Simulation summary

| Compound | Symmetry | Functional | Result |
|---|---|---|---|
| InSbTe3 | R3m | HSE06+D3 | unit-cell volume (hexagonal axes, 15 atoms) 448.2 Å³ |
| Cs₃NiO₂(O₂)₂ | P1̄, No. 2 | r²SCAN+U | conventional cell volume (Z = 2) 452.6 Å³ |
| Mo2SSe2Te | Cm | r²SCAN+D3(BJ) | unit cell volume 509.6 Å³; number of formula units Z 4 |
| CsCuH₂S₂ | P2₁/c, No. 14 | r²SCAN+rVV10 | unit cell volume 283.2 Å³; number of atoms in the cell 12 |
| PtAs2 | Pa-3 | HSE06 hybrid DFT | cell volume V 213.4 Å³; number of formula units Z 4 |
| CdSnS₂ | R3̄m, No. 166 | r2SCAN meta-GGA | cell volume V (hexagonal axes, Z = 3) 269.8 Å³ |
| Mo₇Se₈ | P3₁, No. 144 | r2SCAN meta-GGA | cell volume V (Z = 3) 948.1 Å³ |
| La2Pt4Cu3 | Cmce | r2SCAN meta-GGA | cell volume V (36 atoms) 647.6 Å³ |
| Fe₅Mn₃ | I4/mmm, No. 139 | MACE-MPA-0 (machine-learned potential) | volume of the conventional unit cell 178.7 Å³; number of formula units Z 2; volume per atom 11.17 Å³ |
| CrOs₃ | Pmmn, No. 59 | r2SCAN meta-GGA | unit cell volume 107.5 Å³; number of atoms in the cell 8 |
| Mg₂CdZn₂Te₅ | Imm2, No. 44 | PET-MAD-S 1.6+D3(BJ) (machine-learned potential) | volume of the unit cell 623.8 Å³; number of atoms in the cell 20 |
| NaPrTc₂O₆ | Pmn2₁, No. 31 | r²SCANh | volume of the unit cell 235.6 Å³; number of formula units Z 2 |